Computed values

r²SCAN+rVV10 gives Cu2HgI4 in P-42m a B/G ratio of 2.78, a longitudinal wave speed cL of 2.52 km s⁻¹, a transverse wave speed cT of 1.25 km s⁻¹, an average elastic wave velocity vm of 1.40 km s⁻¹, a θ_Debye of 131 K and a κph,min of 0.27 W/(m K).

r²SCAN gives Pd3PtGe4 in Pm (remark: metallic, and in good metals electrons carry most of the heat) a B/G ratio of 2.51, a longitudinal wave speed cL of 4.58 km s⁻¹, a transverse wave speed cT of 2.34 km s⁻¹, an average elastic wave velocity vm of 2.62 km s⁻¹, a θ_Debye of 308 K and a κph,min of 0.80 W/(m K).

r²SCAN gives LaMoO5 in P2_1/c a B/G ratio of 2.55, a longitudinal wave speed cL of 3.97 km s⁻¹, a transverse wave speed cT of 2.01 km s⁻¹, an average elastic wave velocity vm of 2.26 km s⁻¹, a θ_Debye of 265 K and a κph,min of 0.69 W/(m K).

r²SCAN gives TiMn4Sn in F-43m (remark: metallic, and in good metals electrons carry most of the heat) a B/G ratio of 0.91, a longitudinal wave speed cL of 4.37 km s⁻¹, a transverse wave speed cT of 2.91 km s⁻¹, an average elastic wave velocity vm of 3.19 km s⁻¹, a θ_Debye of 388 K and a κph,min of 0.95 W/(m K).

r²SCAN gives MgAu4Al3 in I4/mmm (remark: metallic, and in good metals electrons carry most of the heat) a B/G ratio of 6.13, a longitudinal wave speed cL of 3.67 km s⁻¹, a transverse wave speed cT of 1.34 km s⁻¹, an average elastic wave velocity vm of 1.52 km s⁻¹, a θ_Debye of 179 K and a κph,min of 0.55 W/(m K).

r²SCAN gives La5InS8 in I-4 a B/G ratio of 2.26, a longitudinal wave speed cL of 4.52 km s⁻¹, a transverse wave speed cT of 2.38 km s⁻¹, an average elastic wave velocity vm of 2.66 km s⁻¹, a θ_Debye of 273 K and a κph,min of 0.61 W/(m K).

r²SCAN gives Co4PtGa5 in P4/mmm (remark: metallic, and in good metals electrons carry most of the heat) a B/G ratio of 2.74, a longitudinal wave speed cL of 5.14 km s⁻¹, a transverse wave speed cT of 2.54 km s⁻¹, an average elastic wave velocity vm of 2.86 km s⁻¹, a θ_Debye of 368 K and a κph,min of 1.1 W/(m K).

r²SCAN+U gives β-LiFePO4 a B/G ratio of 2.10, a longitudinal wave speed cL of 7.22 km s⁻¹, a transverse wave speed cT of 3.90 km s⁻¹, an average elastic wave velocity vm of 4.35 km s⁻¹, a θ_Debye of 598 K and a κph,min of 1.8 W/(m K).